compound	case	method	result
cubic boron nitride	Mg_B–Si_B	r2SCAN	lowest energy found at a separation of 3.61 Å relative to the nearest-neighbor pair (charge state 0) 0.19 eV
cubic gallium arsenide	Mg_Ga–Sn_Ga	r2SCAN	lowest energy found at a separation of 5.67 Å relative to the nearest-neighbor pair (charge state 0) 0.06 eV
theta-alumina	Ga_Al–Ga_Al	r2SCAN	lowest energy found at a separation of 4.17 Å relative to the nearest-neighbor pair (charge state 0) -0.01 eV